Simulation summary

Sn3Hf2S6Se4 (P3m1, #156), at 2 GPa by r2SCAN+rVV10 => direction-averaged hole mass mh (harmonic mean) 0.338 mₑ
AlSiO3 (P-31m, #162), +1% equibiaxial strain in (0001) by GLLB-SC => direction-averaged hole mass mh (harmonic mean) 0.931 mₑ
SrPbPBr (R3m, #160), uniaxial strain ∥ [1-100]: +0.5% by r²SCAN => direction-averaged hole mass mh (harmonic mean) 0.835 mₑ
Sn2YNaO6 (P4/mmm, #123) by GGA-PBEsol => direction-averaged hole mass mh (harmonic mean) 1.574 mₑ
TaAl3O7 (C2221, #20) by HSE (remark: doubtful) => direction-averaged hole mass mh (harmonic mean) 2.911 mₑ
C9H3Cl2NO2S (C2/c) by r2SCAN+D3(BJ) (remark: doubtful) => direction-averaged hole mass mh (harmonic mean) 5.565 mₑ
CdIn2CaCl6 (R3, #146) by r²SCAN => direction-averaged hole mass mh (harmonic mean) 2.434 mₑ
WMo3Mg4N8 (Imm2, #44), -3% biaxial strain parallel to (001), zero out-of-plane strain by r²SCAN => direction-averaged hole mass mh (harmonic mean) 0.362 mₑ, energy difference ΔE with respect to the unstrained lattice 40.00 meV per atom, average in-plane normal stress (+ tensile, − compressive) -23.26 GPa
Al6P5Sb (P3m1) by r²SCAN => direction-averaged hole mass mh (harmonic mean) 0.288 mₑ
Mg2NaRbAs2 (P4mm, #99) by SG4 (remark: doubtful) => direction-averaged hole mass mh (harmonic mean) 0.582 mₑ
Al2SiTe (I-42d, #122) by MS2 => direction-averaged hole mass mh (harmonic mean) 0.294 mₑ
AuNaSr2O4 (P4/mmm, #123) by LDA => direction-averaged hole mass mh (harmonic mean) 1.214 mₑ
NaNbS2 (P-6m2), -3% biaxial strain in the (0001) plane by HLE17 (remark: doubtful) => direction-averaged hole mass mh (harmonic mean) 0.697 mₑ
CoTaSi (R-3m, #166) by r2SCAN-L (remark: doubtful: the gap is so narrow that the bands may be inverted) => direction-averaged hole mass mh (harmonic mean) 1.355 mₑ
CdBaOS (P63mc, #186) by r2SCAN+D3(BJ)-ATM (remark: doubtful) => direction-averaged hole mass mh (harmonic mean) 1.125 mₑ
SnPbMg2Se4 (P2/m, #10) by TASK => direction-averaged hole mass mh (harmonic mean) 0.299 mₑ
AgCuSbO3 (Pc, #7), at 10 GPa by r2SCAN+D3(BJ) (remark: doubtful) => direction-averaged hole mass mh (harmonic mean) 2.537 mₑ
SrPtBr6 (R-3) by GGA-PBEsol (remark: doubtful) => direction-averaged hole mass mh (harmonic mean) 1.759 mₑ
PbAuAgO2 (C2/c, #15) by GGA-PBEsol => direction-averaged hole mass mh (harmonic mean) 0.514 mₑ, Hill shear modulus 14.88 GPa, VRH Young's modulus 40.94 GPa, Poisson's ratio (Voigt–Reuss–Hill average) 0.376, polycrystalline P-wave velocity 2.668 km s⁻¹
K6OSe2 (P-3m1, #164) by TASK (remark: doubtful) => direction-averaged hole mass mh (harmonic mean) 4.411 mₑ
MgHg2PbS4 (I-4, #82) by r²SCAN => direction-averaged hole mass mh (harmonic mean) 1.145 mₑ, second-order elastic constant C11 60.65 GPa, second-order elastic constant C12 47.03 GPa, second-order elastic constant C13 48.26 GPa, second-order elastic constant C33 61.42 GPa, second-order elastic constant C44 -0.22 GPa
PbTiO3 (P21/m) by GGA-PBEsol => direction-averaged hole mass mh (harmonic mean) 1.112 mₑ
BiAgCaO4 (I-4, #82) by AM05 (remark: doubtful) => direction-averaged hole mass mh (harmonic mean) 5.587 mₑ
AgMgCsSe2 (Cmme, #67) by mBJ (remark: doubtful) => direction-averaged hole mass mh (harmonic mean) 0.987 mₑ
Bi2Ba2O7 (C2/m, #12) by MS2 (remark: doubtful) => direction-averaged hole mass mh (harmonic mean) 2.398 mₑ
NbTaI6Br2 (C2, #5), +1.5% strain along the [010] axis, no transverse cell relaxation by HSE06+D3 (remark: doubtful) => direction-averaged hole mass mh (harmonic mean) 0.807 mₑ
LaNa3As2 (P-3m1, #164) by LDA => direction-averaged hole mass mh (harmonic mean) 0.649 mₑ
MgY2GeO6 (R-3) by r²SCAN (remark: doubtful) => direction-averaged hole mass mh (harmonic mean) 1.164 mₑ
CsIBr (Cm, #8) by GGA-PBEsol (remark: doubtful) => direction-averaged hole mass mh (harmonic mean) 0.378 mₑ
ScInSe3 (P21/m) by MGGAC => direction-averaged hole mass mh (harmonic mean) 0.577 mₑ
PNO (I212121, #24) by LDA => direction-averaged hole mass mh (harmonic mean) 1.970 mₑ, Hill shear modulus 54.21 GPa, VRH Young's modulus 121.2 GPa, Poisson's ratio (Voigt–Reuss–Hill average) 0.118, polycrystalline P-wave velocity 6.684 km s⁻¹
AlGa2In3P6 (P3m1, #156) by GGA-PBEsol => direction-averaged hole mass mh (harmonic mean) 0.251 mₑ, Hill shear modulus 38.15 GPa, VRH Young's modulus 97.68 GPa, second-order elastic constant C11 127.2 GPa, second-order elastic constant C12 50.14 GPa